Simulation summary

Compound	Space group	System	Method	Density of states within about 0.2 eV of the Fermi level [states/eV per atom]	Energy relative to the unstrained cell [meV/atom]	Shear stress [GPa]
IrNiCu3Al5	Cm	applied [100]–[010] shear of +3%	DFT (PBEsol)	0.314	3.042	2.358